KOs2O5(OH) (C2) by r²SCAN+rVV10 -> calculated direct gap E_g^dir 0.52 eV
ThP2S6 (P42/m) by DFT-HSE06 -> calculated direct gap E_g^dir 3.65 eV
LiAuS (Cmcm) by DFT-HSE06 -> calculated direct gap E_g^dir 2.70 eV
Rb₂LiLaF₆ (Fm3̄m) by DFT-HSE06 -> calculated direct gap E_g^dir 8.85 eV
Ga2SeS2 (Imm2) by DFT-HSE06 -> calculated direct gap E_g^dir 1.84 eV
potassium hexafluorophosphate (Fm3̄m) by r²SCAN0 -> calculated direct gap E_g^dir 11.00 eV, theoretical density 2.02 g/cm3, energy above the lowest-energy combination of other phases 25 meV per atom [expt.: KPF6 (phase not stated): density = 2.591 g/cm³]
RbLuF₄ (P6̄) by DFT-HSE06 -> calculated direct gap E_g^dir 8.78 eV
Cs₂PdBi₂ (Cmcm) by DFT-HSE06 -> calculated direct gap E_g^dir 1.30 eV